Simulation summary

formula, space group, functional, result, experimental value
NaScF4, Cc, r2SCAN, density ρ 3.30 g/cm^3; cohesive energy per atom 5.28 eV atom⁻¹, -
BaSiB₂O₆, P2₁/c, r2SCAN, density ρ 4.05 g/cm^3; ΔE vs. competing phases 37 meV atom⁻¹; cohesive energy per atom 6.55 eV atom⁻¹, -
V₆AlP, Pm3̄, PBE, density ρ 5.76 g/cm^3; ΔE vs. competing phases 27 meV atom⁻¹; cohesive energy per atom 5.28 eV atom⁻¹; Fermi-level density of states 1.68 per eV per atom, -
Ni₃Al₇, Im3̄m, r2SCAN, density ρ 4.22 g/cm^3; ΔE vs. competing phases 34 meV atom⁻¹; cohesive energy per atom 4.36 eV atom⁻¹; Fermi-level density of states 0.26 per eV per atom, -
YCoSi2, Cmcm, r2SCAN, density ρ 5.26 g/cm^3; ΔE vs. competing phases -6 meV atom⁻¹; cohesive energy per atom 5.29 eV atom⁻¹; Fermi-level density of states 0.44 per eV per atom, -
Ba₂Ru, Fm3̄m, PBE, density ρ 5.95 g/cm^3; cohesive energy per atom 3.07 eV atom⁻¹; Fermi-level density of states 0.30 per eV per atom, -
La₂NiO₃F₂, Cccm, r²SCAN+U, density ρ 6.60 g/cm^3; ΔE vs. competing phases 108 meV atom⁻¹, -
BaAg₄S₃, Cmcm, r²SCAN+rVV10, density ρ 6.36 g/cm^3; ΔE vs. competing phases 0 meV atom⁻¹; cohesive energy per atom 3.73 eV atom⁻¹, -
NaBeAlF₆, F4̄3m, r2SCAN, density ρ 3.20 g/cm^3; cohesive energy per atom 4.98 eV atom⁻¹, -
Li₂BeCl₄, Ama2, PBE, density ρ 1.81 g/cm^3; ΔE vs. competing phases 35 meV atom⁻¹; cohesive energy per atom 3.48 eV atom⁻¹, -
KBaOs4P4, Cmmm, r2SCAN, density ρ 8.76 g/cm^3; ΔE vs. competing phases -13 meV atom⁻¹; cohesive energy per atom 5.54 eV atom⁻¹; Fermi-level density of states 0.40 per eV per atom, -
LiNiCoF₆, Cmmm, r²SCAN+U, density ρ 4.14 g/cm^3; ΔE vs. competing phases 7 meV atom⁻¹, -
YCo2Ni3Si3, Cmcm, r2SCAN, density ρ 6.50 g/cm^3; ΔE vs. competing phases 49 meV atom⁻¹; cohesive energy per atom 5.21 eV atom⁻¹; Fermi-level density of states 0.59 per eV per atom, -
γ-Ag₃SI, -, r²SCAN+rVV10, density ρ 6.97 g/cm^3; ΔE vs. competing phases 21 meV atom⁻¹; cohesive energy per atom 2.96 eV atom⁻¹, "Ag3SI (β, Pm-3m): density 6.86 g/cm³ (single crystal, measured density)"
Rb2SeCl6, Fm-3m, r²SCAN+rVV10, density ρ 3.15 g/cm^3; ΔE vs. competing phases -103 meV atom⁻¹; cohesive energy per atom 2.77 eV atom⁻¹, density 3.07 g/cm³ (cubic I1_1)
Co₂Sc₃F₁₅, Pmm2, r²SCAN+U, density ρ 2.80 g/cm^3; ΔE vs. competing phases 25 meV atom⁻¹, -
Sr2Cu6P5, I4/mmm, r²SCAN+rVV10, density ρ 5.82 g/cm^3; ΔE vs. competing phases 9 meV atom⁻¹; cohesive energy per atom 4.11 eV atom⁻¹; Fermi-level density of states 0.19 per eV per atom, -
BeAl₂VO₆, P2₁2₁2₁, r²SCAN+U, density ρ 4.03 g/cm^3; ΔE vs. competing phases 9 meV atom⁻¹, -
GaAl₃N₄, I4̄2m, r2SCAN, density ρ 4.03 g/cm^3; ΔE vs. competing phases 19 meV atom⁻¹; cohesive energy per atom 5.46 eV atom⁻¹, -
Li₂SrCl₄, Ama2, PBE, density ρ 2.43 g/cm^3; ΔE vs. competing phases 33 meV atom⁻¹; cohesive energy per atom 3.63 eV atom⁻¹, -
VCuBe₄, P3̄m1, r2SCAN, density ρ 4.49 g/cm^3; ΔE vs. competing phases 20 meV atom⁻¹; cohesive energy per atom 4.14 eV atom⁻¹; Fermi-level density of states 0.53 per eV per atom, -
Ca₃La(BO₃)₃, Ama2, r2SCAN, density ρ 3.54 g/cm^3; ΔE vs. competing phases 30 meV atom⁻¹; cohesive energy per atom 6.58 eV atom⁻¹, -
Tl₈B₂Se₆BrCl, P3m1, r2SCAN, density ρ 6.52 g/cm^3; cohesive energy per atom 3.08 eV atom⁻¹, -
Nd₃HO₄, Pmma, r2SCAN, density ρ 7.09 g/cm^3; ΔE vs. competing phases 55 meV atom⁻¹, -